K2MgSn2S6 (space group C2/m), at 300 K / r2SCAN+rVV10 / median free path of the heat carriers: 20 nm / median group velocity v<sub>g</sub> of the heat carriers: 2.7 km/s / τ<sub>median</sub> of heat-conducting phonons: 7.0 ps
orthorhombic Cs<sub>2</sub>TlAs (space group Amm2, No. 38) / r2SCAN with spin–orbit coupling / band gap E<sub>g</sub> including spin-orbit coupling (r2SCAN): 0.38 eV
B4CO4 (space group I-4) / r²SCAN / conduction-band effective mass: 0.55 m_0
fcc Sn / r²SCAN / DOS(E<sub>F</sub>) (with SOC): 0.51 per eV per atom
Nb2MoIr (space group P4/mmm) / r²SCAN / real permittivity ε′ at 633 nm: -11 / optical dielectric constant (imaginary part, 633 nm): 37
monoclinic Sr<sub>3</sub>Si<sub>4</sub>P<sub>6</sub> (space group P2<sub>1</sub>/m, No. 11), (001) surface plane, top layer 2 P, then Sr, from the bulk band edges / r²SCAN / surface ionization potential: 4.66 eV
tetragonal ScRu<sub>4</sub>ZnGa<sub>2</sub> (space group P4/mmm, No. 123) / r²SCAN / rigidity modulus: 85.0 GPa / tensile modulus: 222 GPa / Poisson ratio: 0.31 / mass density: 9.59 g/cm3 / B: 193 GPa / A<sub>U</sub>: 0.43
tetragonal Sc<sub>5</sub>Sb<sub>4</sub>S (space group I4/mmm, No. 139) / r2SCAN+D3(BJ)-ATM+SOC / N(E) within ~0.2 eV of E<sub>F</sub>: 0.264 states/eV per atom
Ruddlesden-Popper Sr<sub>3</sub>Cr<sub>2</sub>O<sub>7</sub>, (001) surface plane / r²SCAN / surface energy per unit area: 0.68 J/m²
tetragonal EuCu<sub>2</sub>SiS<sub>4</sub> (space group I-42m, No. 121) / r²SCAN / energy above the ground-state hull: 28 meV/atom / E<sub>coh</sub>: 4.33 eV atom⁻¹ / mass density: 4.67 g/cm3
pretulite (ScPO<sub>4</sub>), substitutional Mn impurity at the Sc site (Mn<sub>Sc</sub>) / r2SCAN with HSE06 band edges / full width at half maximum of the emission band at 300 K for electron capture at charge 0: 0.78 eV
mullite-type Bi<sub>2</sub>Al<sub>4</sub>O<sub>9</sub>, free carriers (electrons) / HSE06 with spin–orbit coupling / Seebeck coefficient S at T = 600 K and doping concentration 1e+18 cm⁻³: -538 uV/K / Seebeck coefficient S at T = 600 K and doping concentration 1e+19 cm⁻³: -342 uV/K / Seebeck coefficient S at T = 600 K and doping concentration 1e+20 cm⁻³: -162 uV/K / Seebeck coefficient S at T = 600 K and doping concentration 1e+21 cm⁻³: -56 uV/K
hexagonal La<sub>10</sub>Sn<sub>3</sub>Bi<sub>3</sub> (space group P-62m, No. 189), recoil-free γ-ray resonance absorption by tin-119 / r²SCAN / Sn Mössbauer isomer shift with respect to CaSnO<sub>3</sub> or SnO<sub>2</sub>: 1.87 mm/s / quadrupolar splitting for Sn: -0.64 mm/s / V<sub>zz</sub>(Sn): 7.21 ×10²¹ V/m² / Sn-site field-gradient asymmetry parameter: 0.69
orthorhombic La<sub>2</sub>NiBi (space group Pnma, No. 62), (001) surface plane, top layer La, then Bi / r2SCAN+rVV10 / work function φ: 2.91 eV
rhombohedral Na<sub>3</sub>Cr<sub>3</sub>SnSe<sub>8</sub> (space group R-3m, No. 166) / r²SCAN / formation energy: -0.98 eV atom⁻¹
YScAg4 (space group P4/mmm) / r²SCAN / ω<sub>p</sub>: 4.22 eV / v<sub>F</sub>,rms: 5.83 ×10⁵ m/s / electrical resistivity times electron MFP: 17.3 ×10⁻¹⁶ Ω m² / minimum plasma energy ħω_p: 3.67 eV / max. plasma freq.: 4.48 eV / electrical resistivity times electron mean free path (ρ·λ) for transport along the best axis: 15.9 ×10⁻¹⁶ Ω m²
monoclinic Bi<sub>2</sub>ZnO<sub>4</sub> (space group C2/m, No. 12), hole transport / HSE06 with spin–orbit coupling / (S²σ/τ)_max at T = 300 K: 4.4 ×10¹⁰ W/(m K² s) / (S²σ/τ)_max at T = 600 K: 14 ×10¹⁰ W/(m K² s) / (S²σ/τ)_max at T = 900 K: 23 ×10¹⁰ W/(m K² s)
orthorhombic Ca<sub>2</sub>RuO<sub>4</sub> (space group Pbca, No. 61) / HSE / high-frequency relative permittivity: 4.93 / optical refractive index: 2.22 / Δn: 0.138 / reflectance in the transparent region below the gap: 0.144 / electronic polarisability: 12.1 Å³ per formula unit
2H-WS2 (space group P63/mmc), interstitial P, in the growth that favours it most / r2SCAN+rVV10 with HSE06 band edges / formation energy (E<sub>F</sub> = E<sub>g</sub>/2): 3.04 eV
TbBi2O4I (space group P4/mmm) / r²SCAN / electron polaron coupling constant α: 1.23 / polaron binding energy E<sub>pol</sub> (electron): 51 meV / electron polaron mass: 0.29 m_0 / average LO phonon energy: 41 meV
LaCo2Sb2 (space group Fmmm) / SevenNet-0 (machine-learned potential) / max. Γ phonon freq. (computed cell): 219.2 1/cm
tetragonal CaSiN<sub>2</sub> (space group I-42d, No. 122), neutral Si vacancy (V<sub>Si</sub>), 64-atom simulation cell / DD-r2SCANH / theoretical highest occupied to lowest unoccupied eigenvalue gap: 2.461 eV / total magnetization of the cell: 4 Bohr magnetons / largest on-site spin moment: 0.618 Bohr magnetons
orthorhombic Y<sub>2</sub>HfO<sub>5</sub> (space group Pnma, No. 62) / r²SCAN / rigidity modulus: 75.2 GPa / tensile modulus: 195 GPa / Poisson ratio: 0.30 / mass density: 6.61 g/cm3 / B: 160 GPa / A<sub>U</sub>: 0.12
crystalline NbWC2 on amorphous ZrO2 with 7 O/nm² between them / r²SCAN (remark: a learned potential made the glass; this method failed its lab check) / eWF: 4.180 eV
rhombohedral Y<sub>4</sub>MgZn<sub>2</sub>Al (space group R-3m, No. 166) / r²SCAN / interband part of Im ε(ω) at a photon energy of 3 eV: 13 / interband part of Im ε(ω) at a photon energy of 5 eV: 4.5
YOBr (space group P4/nmm) / rev-vdW-DF2 / direction-averaged hole mass m<sub>h</sub> (harmonic mean): 0.976 m_0
rhombohedral Cs<sub>3</sub>Rb<sub>2</sub>AuBiSb (space group R3m, No. 160) / HSE / Hill shear modulus: 6.19 GPa / Young's modulus (Voigt–Reuss–Hill average): 16.11 GPa / excess enthalpy over a mechanical mixture of R-3m Cs<sub>3</sub>Rb<sub>2</sub>AuBi<sub>2</sub> and R-3m Cs<sub>3</sub>Rb<sub>2</sub>AuSb<sub>2</sub>: 0.505 meV/atom / ν<sub>H</sub>: 0.302 / longitudinal acoustic velocity (polycrystalline average): 2.077 km/s / transverse elastic wave velocity in the polycrystal: 1.107 km/s
Nb2Hf2GeSi (space group P4mm), on the lattice of Nb2Ti2GeSi / HSE / theoretical E<sub>gap</sub>: 0.00 eV
orthorhombic BaNiNp<sub>2</sub>S<sub>4</sub> (space group Cmcm, No. 63) / r²SCAN / absolute local spin moment on Np including SOC: 3.43 Bohr magnetons / total spin magnetization with SOC: 7.75 μB per formula unit
monoclinic ordered K<sub>0.5</sub>Na<sub>1.5</sub>AuSb (space group Pm, No. 6) / r2SCAN+rVV10 / V<sub>zz</sub>(K): -1.13 ×10²¹ V/m² / K-site field-gradient asymmetry parameter: 0.17 / K quadrupolar coupling magnitude: 1.64 MHz / maximum potassium nuclear quadrupole resonance (NQR) frequency: 0.825 MHz
Mo5S6Se4 (space group Cm), sheet, 2 layers / HISS / theoretical smallest direct gap: 2.018 eV
CmS2 (space group Fm-3m) / r²SCAN / total magnetic moment per atom: 2.00 μ_B/atom